DFT results

According to r2SCAN, amorphous Co74B14Si7Al5 (remark: a learned potential made the glass; this method failed its lab check) has a lattice thermal conductivity at room temperature of 0.89 W/(m K).
According to r2SCAN, amorphous CoHfNbTa (atomic ratio Co:Hf:Nb:Ta = 65:18:10:7) (remark: a learned potential made the glass; this method failed its lab check) has a lattice thermal conductivity at room temperature of 0.55 W/(m K).